First-principles data

K2TlCdBr6 in P21/c; r²SCAN+rVV10; unit-cell volume: 641.2 Å³; number of atoms in the cell: 20
orthorhombic Sc2Ru4BCSi2 in Amm2, no. 38; HSE06; unit-cell volume: 261.7 Å³; number of formula units Z: 2
SrTaSO7 in P-1; r²SCAN; unit-cell volume (Z = 8): 1099 Å³
cubic Rb2PaWO6 in Fm-3m, no. 225; HSE06; unit-cell volume: 587.2 Å³; number of formula units Z: 4
monoclinic HfGeN2 in C2/m, no. 12; PBEsol; unit-cell volume: 296.3 Å³; number of formula units Z: 6
trigonal HfTiNS in P-3m1, no. 164; r²SCAN; unit-cell volume (Z = 2): 106.6 Å³; volume per atom: 13.32 Å³
tetragonal TiSi in P4/nmm, no. 129; SCAN; unit-cell volume (Z = 2): 59.82 Å³
tetragonal KBa2Bi2O7 in I4mm, no. 107; r²SCAN; unit-cell volume: 405.8 Å³; number of atoms in the cell: 24
monoclinic La2RhAg in P2_1/m, no. 11; r²SCAN; unit-cell volume (Z = 2): 213.2 Å³
LiAl2Te3I in Cm; HSEsol; unit-cell volume: 449.8 Å³; number of formula units Z: 2
orthorhombic Na2PbSb2 in Ibam, no. 72; PBEsol; unit-cell volume (20 atoms): 648.7 Å³; volume per atom: 32.44 Å³
rhombohedral NaAuC2N2 in R-3, no. 148; r²SCAN+rVV10; unit-cell volume (hexagonal axes, Z = 9): 898.5 Å³
orthorhombic La2Ru2Al in Cmce, no. 64; r²SCAN; unit-cell volume (20 atoms): 443.2 Å³
Ba4AsCl5 in Immm; PBEsol; unit-cell volume: 701.2 Å³; number of atoms in the cell: 20
cubic La2AuIn in Fm-3m, no. 225; PBE; unit-cell volume (Z = 4): 471.5 Å³
trigonal HfSSe in P3m1, no. 156; vdW-DF2; unit-cell volume (Z = 1): 78.20 Å³; volume per atom: 26.07 Å³
monoclinic Zr2TiO6 in Pc, no. 7; r²SCAN; unit-cell volume (Z = 4): 406.4 Å³
gamma-TiCu in P4/nmm, no. 129; PET-OMAD-S (machine-learned potential); unit-cell volume (4 atoms): 55.27 Å³; volume per atom: 13.82 Å³
tetragonal Y5NiSe4 in I4/m, no. 87; MACE-MPA-0 (machine-learned potential); unit-cell volume: 484.4 Å³; number of atoms in the cell: 20
C15 CaPd2; PBE; unit-cell volume: 464.6 Å³; number of atoms in the cell: 24
orthorhombic CaMgPd in Pnma, no. 62; r²SCAN; unit-cell volume: 267.4 Å³; number of atoms in the cell: 12
monoclinic Pb3Zn2CdS3Se3 in Cm, no. 8; PBEsol; unit-cell volume (24 atoms): 656.2 Å³; volume per atom: 27.34 Å³
hexagonal HfFeSn in P6_3mc, no. 186; r²SCAN; unit-cell volume: 112.0 Å³; number of formula units Z: 2
trigonal Ba3CaMn4O12 in P-3m1, no. 164; PET-OMat-S (machine-learned potential) (remark: not the ground state); unit-cell volume: 259.8 Å³; number of formula units Z: 1
monoclinic Ir3Sn4 in C2/m, no. 12; PET-OMAD-S (machine-learned potential); unit-cell volume (14 atoms): 276.7 Å³
tetragonal HfTiIr4Zn2 in P4/mmm, no. 123; r²SCAN; unit-cell volume: 117.8 Å³; number of formula units Z: 1
RaSnO3 in Pm-3m; HSE06; unit-cell volume (5 atoms): 72.35 Å³; volume per atom: 14.47 Å³
cubic Si3As4Te12 in I-43d, no. 220; r²SCAN+rVV10; unit-cell volume (Z = 4): 3223 Å³; volume per atom: 42.41 Å³
orthorhombic Cu2CoSiSe4 in Pmn2_1, no. 31; PBEsol (remark: not the ground state); unit-cell volume: 321.5 Å³; number of atoms in the cell: 16
orthorhombic WGe2SiO8 in Cmm2, no. 35; r²SCAN; unit-cell volume (24 atoms): 227.9 Å³
monoclinic SiGe in P2_1/m, no. 11; Tersoff (force field); unit-cell volume: 170.2 Å³; number of formula units Z: 4; volume per atom: 21.27 Å³
rhombohedral Al4C3 in R-3m, no. 166; PET-OMAD-S (machine-learned potential); unit-cell volume (hexagonal axes): 241.3 Å³; number of formula units Z: 3